Computed values

HSE06 + SOC predicts that n-type carriers in berlinite (AlPO4) (P3121) has a maximum PF/τ at 300 K of 2.9 ×10¹⁰ W/(m K² s), a maximum PF/τ at 600 K of 8.4 ×10¹⁰ W/(m K² s) and a maximum PF/τ at 900 K of 15 ×10¹⁰ W/(m K² s).
hybrid DFT (HSE06) gives Cl6 Na2 Zr1 (R-3) a computed Eg (direct) of 4.95 eV and a computed SOC-corrected band gap of 4.90 eV.
DFT (r2SCAN) predicts that Ce1 Cr4 S8 (R-3m) has an occupied S 3p band centre relative to the VBM of -2.96 eV.
PBE0 gives a magnesium–magnesium defect pair (MgSi–MgSi) in β-Si3N4 (remark: Mg_Si–Mg_Si(-4) may not be converged) a complex binding energy for Mg(Si)^{2-} + Mg(Si)^{2-} ⇌ (Mg(Si)-Mg(Si))^{4-} (energy released on pairing) of -2.41 eV.
r²SCAN+rVV10 predicts that Ag1 Sb2 (P21/c) has an electron mass 19° off the [101] direction of 0.17 m₀, a b-axis electron effective mass of 0.21 m₀ and a [10−1]-direction electron mass of 0.21 m₀.
hybrid DFT (HSE06) predicts that Am1 Ba2 O6 Y1 (Fm-3m) has a computed energy gap of 3.29 eV.
DFT (r2SCAN) predicts that Au4 Sc1 Ti1 (P4/mmm) has a plasma energy of 2.86 eV, an rms Fermi velocity ⟨v_F²⟩^(1/2) of 4.19 ×10⁵ m/s, a ρ0λ product of 27.8 ×10⁻¹⁶ Ω m², a min. plasma freq. of 1.15 eV, a highest plasma frequency ωp in any direction of 3.41 eV and a best-axis ρλ of 19.9 ×10⁻¹⁶ Ω m².
r²SCAN+U shifted to the HSE06 gap predicts that B1 O6 V3 (Pnma) has a long-wavelength refractive index of 2.19, a clamped-ion dielectric permittivity ε(∞) of 4.82, a n at 589 nm of 2.41, a zero-frequency electronic birefringence Δn(0) of 0.113, a Δn at 589 nm of 0.315 and a direct absorption onset at α = 1 μm⁻¹ of 2.28 eV.
DFT (r2SCAN) predicts that YPd3Ge2 (P63/mmc) has a C_abs/V of a small sphere in water (400–700 nm) of 26 μm²/μm³ and a C_abs/V of a small sphere in water (700–1350 nm) of 4.4 μm²/μm³.
DFT (r2SCAN) gives Ag7 Zn3 (C2/m) an unscreened plasma energy of the conduction electrons of 8.28 eV, a minimum unscreened plasma energy over polarizations of 7.84 eV, a plasmonic quality factor −ε1/ε2 at 633 nm of 4.3, a solar absorptance αs (opaque) of 14 %, a luminous transmittance T_lum for a 10 nm thin film of 46 % and a spectral width of the hyperbolic regime of 0.00 eV.
DFT (r2SCAN) gives ScTeS (Cmcm) an energy below which phonons contribute half of the electrical resistivity at 77 K of 14 meV.
r²SCAN+rVV10 predicts that amorphous Zn–In–Sn–O (36.3 at.% Zn, 6.5 at.% In, 3.7 at.% Sn and 53.5 at.% O) (remark: a learned potential made the glass; this method failed its lab check; its conductivities tend to be low) has a κAF at 100 K of 0.473 W/mK, a κAF at 150 K of 0.600 W/mK, a κAF at 200 K of 0.684 W/mK, a κAF at 250 K of 0.741 W/mK, a κAF at 400 K of 0.825 W/mK and a κAF at 500 K of 0.850 W/mK.